First-principles data

Formula; Symmetry; Theory; Remark; Result
methane (CH₄); #217; r2SCAN+D4; doubtful: the pseudopotential, basis or grid may have caused an error; cell volume V (10 atoms) 89.00 Å³
SnTe2; Fdd2; DFT (PBEsol); -; conventional cell volume (72 atoms) 2898 Å³
ordered Na₀.₈Li₀.₂F; #156; r2SCAN+U; -; "unit cell volume (10 atoms) 119.5 Å³; volume per atom 11.95 Å³"
ordered PbSnSe₁.₅Te₀.₅; #99; DFT (r2SCAN); -; "volume of the conventional unit cell 242.5 Å³; number of atoms in the cell 8"